DFT results

| compound | space group | functional | unit-cell volume (16 atoms) [Å³] | volume per atom [Å³] |
|---|---|---|---|---|
| NaAsS2 | No. 15 | r²SCAN | 359.2 | 22.45 |